Calculations on TiAl (Fd-3m) with HSE06 (remark: doubtful) yield a unit-cell volume (Z = 8) of 263.0 Å³.
Calculations on TiTaCo4Ni2 (Pmm2) with PET-OMat-S (machine-learned potential) yield a unit cell volume (Z = 1) of 94.50 Å³.
With PET-OMat-S (machine-learned potential), we obtain for CdZnP₄ (F222) a cell volume of 504.7 Å³ and a number of formula units Z of 4.
Calculations on ε-Ti₂N with optB88-vdW yield a volume of the conventional unit cell of 74.17 Å³, a number of atoms in the cell of 6 and a volume per atom of 12.36 Å³.
Calculations on CaFe2(PO4)2 (P21/c) with r²SCAN+U yield a cell volume of 608.4 Å³ and a number of atoms in the cell of 52.
Calculations on CsLiI₂ (Immm) with PET-OMat-S (machine-learned potential) yield a volume of the unit cell of 708.6 Å³, a number of formula units Z of 4 and a volume per atom of 44.29 Å³.
Calculations on Ag3InP2O8 (C2/m) with MACE-MPA-0 (machine-learned potential) yield a cell volume V (28 atoms) of 376.6 Å³ and a volume per atom of 13.45 Å³.
Calculations on ordered Ge₀.₂₅Si₀.₇₅ (P3m1) with PBE yield a unit-cell volume of 85.03 Å³, a number of atoms in the cell of 4 and a volume per atom of 21.26 Å³.
With AM05, we obtain for TiNbGaC (P-6m2) a unit cell volume (Z = 2) of 109.0 Å³.
Calculations on In3AlPAs3 (P3m1) with r²SCAN yield a unit cell volume of 210.7 Å³ and a number of atoms in the cell of 8.
With PBEsol, we obtain for MoTiCSi (R3m) a conventional cell volume (hexagonal axes) of 153.2 Å³ and a number of atoms in the cell of 12.
With PBEsol, we obtain for Ni₄GeSi₃ (Amm2) a unit-cell volume of 187.1 Å³ and a number of formula units Z of 2.
Calculations on MgZn₃SeTe₃ (Amm2) with PET-OMat-S (machine-learned potential) yield a unit cell volume of 468.7 Å³, a number of atoms in the cell of 16 and a volume per atom of 29.29 Å³.
With MACE-MPA-0 (machine-learned potential), we obtain for YCuAl₅ (P4/mmm) a conventional cell volume (7 atoms) of 125.7 Å³.
With r²SCAN-L, we obtain for TaRh₂ (P2₁/m) a volume of the conventional unit cell of 91.50 Å³, a number of atoms in the cell of 6 and a volume per atom of 15.25 Å³.
With HSE06+D3, we obtain for beta-oxygen (O) (remark: doubtful: the pseudopotential, basis or grid may have caused an error) a unit cell volume (hexagonal axes) of 114.7 Å³ and a number of atoms in the cell of 6.
With PBE, we obtain for Ag₈S₃O (F-43m) a unit cell volume of 1187 Å³, a number of atoms in the cell of 48 and a volume per atom of 24.73 Å³.
Calculations on HfSiSe (P4/nmm) with PBEsol yield a cell volume V (6 atoms) of 105.4 Å³ and a volume per atom of 17.57 Å³.
Calculations on Pt2Te (P63/mmc) with r²SCAN yield a unit cell volume of 117.4 Å³ and a number of formula units Z of 2.
Calculations on HfPTe (Immm) with PBEsol yield a unit cell volume (12 atoms) of 260.0 Å³ and a volume per atom of 21.67 Å³.
Calculations on LiGaAlSnSb (R3m) with r²SCAN+rVV10 yield a cell volume V (hexagonal axes) of 367.3 Å³ and a number of atoms in the cell of 15.
With HSE06, we obtain for MgAgF₄ (I4/mcm) a unit-cell volume of 282.5 Å³ and a number of formula units Z of 4.
Calculations on TaNb₂Te₅ (C2/m) with r²SCAN+rVV10 yield a unit cell volume (Z = 12) of 2563 Å³ and a volume per atom of 26.70 Å³.
Calculations on K₂RbOBr (P4/mmm) with GAM yield a conventional cell volume of 157.9 Å³ and a number of atoms in the cell of 5.
With r²SCAN, we obtain for BaY₂SeS₂ (C2/m) a volume of the conventional unit cell of 603.8 Å³, a number of atoms in the cell of 24 and a volume per atom of 25.16 Å³.
Calculations on TlInV₂O₆ (R3) with PBEsol yield a cell volume (hexagonal axes, 30 atoms) of 721.5 Å³.
Calculations on Mg₂Rh₁₀H₃ (P-3m1) with r²SCAN yield a volume of the conventional unit cell (15 atoms) of 176.0 Å³.
With MACE-MPA-0 (machine-learned potential), we obtain for TiAl₃C₃ (P6₃/mmc) a conventional cell volume of 154.8 Å³ and a number of formula units Z of 2.
With SG4, we obtain for Zr₃Ni₄Si₃Ge (Imm2) a conventional cell volume (22 atoms) of 311.0 Å³.
Calculations on Ni6Co5Pt (Pm) with r²SCAN yield a unit cell volume of 133.2 Å³, a number of atoms in the cell of 12 and a volume per atom of 11.10 Å³.
With r²SCAN, we obtain for RbCuCl₃ (C2/c) a unit cell volume of 518.2 Å³ and a number of atoms in the cell of 20.
Calculations on TiSnS₄ (Cm) with HSE06+D3(BJ) yield a volume of the unit cell of 241.3 Å³, a number of formula units Z of 2 and a volume per atom of 20.11 Å³.